zircon-type ScPO$_{4}$
functional: LAK
unit cell volume (24 atoms): 254.6 Å³

Heusler TiCu$_{2}$Al
functional: SevenNet-0 (machine-learned potential)
unit cell volume (16 atoms): 218.3 Å³

Ga$_{2}$F$_{3}$ (C2/m)
functional: PBEsol
unit cell volume (Z = 4): 284.1 Å³
volume per atom: 14.20 Å³

HfSiC2 (P3m1)
functional: LDA
unit cell volume: 50.87 Å³
number of atoms in the cell: 4

CsAu3PCl (P3m1)
functional: PBE
unit cell volume: 197.1 Å³
number of formula units Z: 1

Sr$_{3}$In$_{2}$P$_{4}$ (Pnnm)
functional: r2SCAN
unit cell volume (Z = 2): 487.4 Å³

Y$_{7}$Ir$_{6}$ (I4/mmm)
functional: r2SCAN
unit cell volume (Z = 2): 554.1 Å³
volume per atom: 21.31 Å³

YMgPtZn (F$\bar{4}$3m)
functional: r2SCAN
unit cell volume (Z = 4): 305.1 Å³

pyrite-type PdSb$_{2}$
functional: r2SCAN
unit cell volume: 277.3 Å³
number of formula units Z: 4
volume per atom: 23.11 Å³

BaAg3Sn (I4mm)
functional: PBEsol
unit cell volume: 251.0 Å³
number of atoms in the cell: 10
volume per atom: 25.10 Å³

Rb$_{3}$NaBr$_{4}$ (Pm$\bar{3}$m)
functional: PBE+D4
unit cell volume: 314.9 Å³
number of atoms in the cell: 8
volume per atom: 39.37 Å³

TiVCN (P4/mmm)
functional: GFN1-xTB (tight binding)
unit cell volume (Z = 1): 35.15 Å³